Simulation summary

KLiSe in P4/nmm, #129 by r2SCAN+rVV10 => unit cell volume 143.5 Å³, number of formula units Z 2
PtNi3Ge4 in R3 by DFT-PBEsol => cell volume V (hexagonal axes) 325.0 Å³, number of formula units Z 3
mohite (dicopper tin trisulfide) by DFT (LDA) => volume of the conventional unit cell (Z = 4) 454.3 Å³
InMg2N4Ta in I-42m, #121 by DFT-r2SCAN => unit-cell volume 219.5 Å³, number of formula units Z 2
ClF2HSi in Cmc2_1, #36 by optB86b-vdW => cell volume V (Z = 4) 368.6 Å³
gaspéite (nickel carbonate) by DFT-r2SCAN => unit cell volume (hexagonal axes, Z = 6) 267.5 Å³
C20H24N4O10 in P-1, #2 by r2SCAN+D3(BJ) (remark: doubtful: the cell isn't fully relaxed) => unit cell volume (116 atoms) 1045 Å³
Cu4Zn4Zr in I4/mmm, #139 by DFT-r2SCAN => conventional cell volume 250.6 Å³, number of atoms in the cell 18
V3B2 in P4/mbm by HISS => volume of the conventional unit cell 94.94 Å³, number of atoms in the cell 10
HfO6Pb2Ti in Amm2, #38 by PBE+U => unit cell volume (20 atoms) 275.5 Å³
As4SSc6Se in C2, #5 by DFT-PBEsol => unit cell volume 465.4 Å³, number of formula units Z 2, volume per atom 19.39 Å³
NiSnTe2 in R-3m, #166 by DFT-PBEsol => cell volume (hexagonal axes, Z = 3) 278.0 Å³
AgAuPb3 in C2, #5 by DFT-r2SCAN => unit cell volume (20 atoms) 525.2 Å³
AlPdTh in P-62m, #189 by DFT-r2SCAN => unit cell volume (9 atoms) 192.5 Å³
ZrSi in Fm-3m by DFT (LDA) => unit-cell volume 149.1 Å³, number of formula units Z 4
AuCaIn3 in I4mm, #107 by DFT-HSE06 => conventional cell volume (10 atoms) 254.1 Å³
Ir2Mo3Pt2W in Pmm2, #25 by DFT-PBEsol => cell volume 117.9 Å³, number of formula units Z 1
AgZn3Ga3 in P63/m by DFT-r2SCAN => conventional cell volume (14 atoms) 230.2 Å³
Bi2CdGeO6 in Pc by r2SCANh => unit-cell volume 299.6 Å³, number of atoms in the cell 20
Co4Ni3Si4Ta in Pm, #6 by DFT-PBEsol => unit cell volume (12 atoms) 134.9 Å³
stannite copper zinc germanium selenide in I-42m, #121 by DFT-HSE06 => cell volume V (16 atoms) 353.8 Å³
rutile germanium dioxide in P4_2/mnm, #136 by DFT-PBE => volume of the unit cell 58.50 Å³, number of atoms in the cell 6
Mn2AlC in P63/mmc by DFT-r2SCAN => cell volume 90.32 Å³, number of formula units Z 2
CsLiMoO4 in P63 by DFT-r2SCAN => unit-cell volume (14 atoms) 270.2 Å³
Hf2O6TaV in P-1, #2 by DFT-PBE => volume of the unit cell (20 atoms) 277.8 Å³
silicon carbide in R3m, #160 by DFT-PBEsol => unit-cell volume (hexagonal axes, Z = 12) 255.3 Å³
Au3SnSr4 in Pmm2, #25 by DFT-PBEsol => cell volume V (Z = 1) 238.3 Å³, volume per atom 29.79 Å³
IrCo2Ni in P-6m2 by DFT-PBEsol => unit cell volume (4 atoms) 46.71 Å³
B3Ba6S12Sb in P2_1/c, #14 by LAK => cell volume (88 atoms) 2374 Å³, volume per atom 26.98 Å³
N3SrW in C2/c, #15 by DFT-r2SCAN => cell volume 768.8 Å³, number of formula units Z 8
Rb2CrCl6 in Fm-3m by r2SCAN+U+rVV10 => volume of the conventional unit cell 928.8 Å³, number of formula units Z 4, volume per atom 25.80 Å³
KNbO3 in Pm-3m by DFT-PBEsol => volume of the unit cell (5 atoms) 63.22 Å³